Crystal  Space group  System  Functional  Remark  Result  expt.
Ca3GeSe3S  #160  -  r2SCAN+rVV10  -  theoretical density 3.87 g cm⁻³; energy above the lowest-energy combination of other phases 26 meV atom⁻¹; cohesive energy E_c 4.56 eV per atom  -
ordered Sn0.75Ge0.25Se  #6  -1.5% uniaxial strain along [010]  rVV10  -  E(ε) − E(0) 0.828 meV atom⁻¹; applied uniaxial stress (σ > 0 for tension) -0.654 GPa  -
Ir(111) in contact with ZrN(110)  -  -  r2SCAN+rVV10  this method failed its lab check  work of separation W_sep 3.61 J m⁻²; min(W_sep, 2γ_metal) 3.61 J m⁻²; wetting angle 76 °  -
Li6MoO6  #148  -  r²SCAN  -  G 47 GPa; Young's modulus E 117 GPa  -
Li4CrSi5N10  Cm  -  HSE06  -  calculated E_g (direct) 2.51 eV  -
tin dioxide  #87  -  HSE06  -  calculated E_g (direct) 3.92 eV; bandgap calculated with spin–orbit coupling (SOC) 3.75 eV  SnO2 (P42/mnm): band gap 3.6 eV (n-type); SnO2 (rutile, P42/mnm): band gap 3.7 eV (0 K)
CuInSeS  Cc  In vacancy, in the growth that favours it most  r2SCAN with HSE06 band edges  further charges may be stable  formation energy with the Fermi level at midgap 2.25 eV  -
La6SeS5  #12  -  r2SCAN+rVV10  -  CIE L* 63; CIE 1976 a* coordinate 31; b* (CIELAB color) 16; C* (CIELAB color) 35  -